Calculated properties

rSCAN run on LiCaHSnO4 [P21] (remark: doubtful) finished: reciprocal of the direction-averaged inverse hole effective mass = 2.232 mₑ
PBE+D3(BJ) run on rocksalt BaTe, +2% equibiaxial strain in (110), other strain components zero finished: reciprocal of the direction-averaged inverse hole effective mass = 0.289 mₑ, strain energy = 7.996 meV/atom, average of the two in-plane principal stresses (tension taken as positive) = 1.435 GPa
GGA-PBE run on BiCs₃ [Fm3̄m] finished: reciprocal of the direction-averaged inverse hole effective mass = 0.649 mₑ
GGA-PBEsol run on calcite-type BInO₃, (101̄0) biaxial strain, ε = -4.5% finished: reciprocal of the direction-averaged inverse hole effective mass = 1.320 mₑ, strain energy = 36.43 meV/atom, average of the two in-plane principal stresses (tension taken as positive) = -12.32 GPa
GGA-PBEsol run on Mg₄O₈PbSi [F4̄3m], (111) biaxial strain, ε = +2% (remark: doubtful) finished: reciprocal of the direction-averaged inverse hole effective mass = 2.176 mₑ
LDA run on α-O₈P₂Sr₃ [R3̄m], (0001) biaxial strain, ε = -0.8% finished: reciprocal of the direction-averaged inverse hole effective mass = 1.788 mₑ, strain energy = 1.231 meV/atom, average of the two in-plane principal stresses (tension taken as positive) = -1.718 GPa
revPBE run on GaBNP [P3m1], +1.5% biaxial strain in the (0001) plane finished: reciprocal of the direction-averaged inverse hole effective mass = 0.391 mₑ
TPSS run on Cl₂IRb [R3̄m], keeping the CsICl₂ lattice finished: reciprocal of the direction-averaged inverse hole effective mass = 1.574 mₑ
r²SCAN run on Cs2Pb2Cl3IBr2 [Pmm2], +2% biaxial strain in the (001) plane finished: reciprocal of the direction-averaged inverse hole effective mass = 0.216 mₑ, strain energy = 4.643 meV/atom, average of the two in-plane principal stresses (tension taken as positive) = 0.888 GPa
revPBE run on rhombohedral GeTe, (0001) biaxial strain, ε = +1% finished: reciprocal of the direction-averaged inverse hole effective mass = 0.234 mₑ [experimental value: GeTe (R3m): hole mass = 0.3 m_e (2e+20 carriers per cm³, density-of-states)]
PBEsol+D3 run on rocksalt HNa finished: reciprocal of the direction-averaged inverse hole effective mass = 1.380 mₑ
LDA run on MgO₂Zn [P3m1], +1.5% [0001] uniaxial strain (remark: doubtful) finished: reciprocal of the direction-averaged inverse hole effective mass = 0.759 mₑ
TASK run on C₂SiZr [P3m1] (remark: doubtful) finished: reciprocal of the direction-averaged inverse hole effective mass = 0.361 mₑ
GGA-PBEsol run on PtS [P42/mmc], -1.5% uniaxial strain along [001] (remark: doubtful) finished: reciprocal of the direction-averaged inverse hole effective mass = 0.337 mₑ
MS2 run on LaO₃Sc [P6̄m2] finished: reciprocal of the direction-averaged inverse hole effective mass = 1.544 mₑ
WC run on zincblende OZn, (001) biaxial strain, ε = +1% finished: reciprocal of the direction-averaged inverse hole effective mass = 0.315 mₑ, strain energy = 0.700 meV/atom, average of the two in-plane principal stresses (tension taken as positive) = 0.952 GPa [experimental value: unstrained OZn (P63mc): hole mass = 0.59 m_e (overall value)]